Simulation summary

PaRbS3 [Pm-3m, No. 221] by r2SCAN+rVV10 => energy above hull 0.0 meV/atom, cohesive energy 5.19 eV/atom, density 4.77 g/cm³, formation energy with spin-orbit coupling -1.814 eV/atom
Ag4Cd2Si2Se7S [Pm] by r2SCAN meta-GGA => volume 25.2 Å³ per atom
Cd4HgSe2Te3 [R3m, No. 160], constrained to the HgZn4Se2Te3 lattice by HSE06 hybrid DFT => mean distance to the nearest neighbour 2.612 Å, mean distance from the Cd site to its 4 nearest neighbours 2.623 Å
LiO6Ra2Ru [Fm-3m, No. 225] by HSE06 hybrid DFT => sizes of the largest moments within atomic spheres (Ru) 0.52 μB